Nb3GaC (#63) | derived from r2SCAN and from the RPA on formation and cohesion (on r2SCAN's orbitals) | disagreement between the RPA's formation energy and the functional's 0.008 eV per atom